Computed values

Zn2Ba2O2TeSe (space group P3m1)
functional: r²SCAN
Ba RMS displacement per axis at 0 K: 0.039 Å
Zn RMS displacement per axis at 0 K: 0.049 Å
O RMS displacement per axis at 0 K: 0.061 Å
Te RMS displacement per axis at 0 K: 0.039 Å
Se RMS displacement per axis at 0 K: 0.044 Å

Hf6ScN8 (space group Fm-3m)
functional: r²SCAN
Sc RMS displacement per axis at 0 K: 0.035 Å
Hf RMS displacement per axis at 0 K: 0.027 Å
N RMS displacement per axis at 0 K: 0.050 Å

AlFeAg2O4 (space group P-3m1)
functional: r2SCAN+U
Ag RMS displacement per axis at 0 K: 0.039 Å
Fe RMS displacement per axis at 0 K: 0.039 Å
Al RMS displacement per axis at 0 K: 0.044 Å
O RMS displacement per axis at 0 K: 0.051 Å

aluminum oxyfluoride (space group Pnma)
functional: r²SCAN
Al RMS displacement per axis at 0 K: 0.043 Å
O RMS displacement per axis at 0 K: 0.051 Å
F RMS displacement per axis at 0 K: 0.058 Å